DFT results

compound, space group, method, result
Na₂CaI₂Br₂, "C2/m, monoclinic", r2SCAN+rVV10, energy above hull 57 meV/atom; cohesive energy 3.25 eV/atom; density 3.61 g/cm³; formation energy with spin-orbit coupling -1.759 eV/atom
SrAs, "Pbca, orthorhombic", r2SCAN+rVV10, energy above hull 81 meV/atom; cohesive energy 3.72 eV/atom; density 4.48 g/cm³